DFT results

| Formula | Symmetry | Method | Remark | Result |
|---|---|---|---|---|
| CoAuSn8 | C222 | MACE-MPA-0 (machine-learned potential) | - | volume of the conventional unit cell (20 atoms) 484.9 Å³ |
| zinc-blende TiC | F-43m | RPBE | - | volume of the conventional unit cell (8 atoms) 108.0 Å³ |
| BiSnSbTe4 | #3 | PET-OMat-S (machine-learned potential) | - | volume of the conventional unit cell (14 atoms) 507.7 Å³ |
| TiZrHf2O8 | #111 | r2SCAN meta-GGA | - | volume of the conventional unit cell 128.5 Å³; number of formula units Z 1 |
| IrRbNaKH6 | #216 | DFT-LDA | - | volume of the conventional unit cell 544.4 Å³; number of formula units Z 4; volume per atom 13.61 Å³ |
| K2SrTa2O7 | I4/mmm | HSE06 hybrid DFT | - | volume of the conventional unit cell 345.6 Å³; number of formula units Z 2; volume per atom 14.40 Å³ |
| ordered Ta0.5Nb0.5C | #187 | DFT (PBEsol) | - | volume of the conventional unit cell (4 atoms) 51.57 Å³ |
| Ca3SbIBr2 | #123 | r2SCAN meta-GGA | - | volume of the conventional unit cell 238.0 Å³; number of formula units Z 1 |
| Cr2HF | #115 | DFT (PBE) | not the ground state | volume of the conventional unit cell 42.87 Å³; number of atoms in the cell 4 |
| SrBe2As2 | #164 | HSE06 hybrid DFT | - | volume of the conventional unit cell 94.99 Å³; number of formula units Z 1 |
| Hf2BAs | #63 | r2SCAN+SOC | - | volume of the conventional unit cell (Z = 4) 260.3 Å³ |
| Sn2BaS3 | #139 | PET-OMAD-S (machine-learned potential) | - | volume of the conventional unit cell 321.8 Å³; number of formula units Z 2 |